PBEsol run on HfTa2V3N6 [P-6m2] (remark: doubtful) finished: resistivity from phonons at 300 K (along c) = 57.23 μΩ cm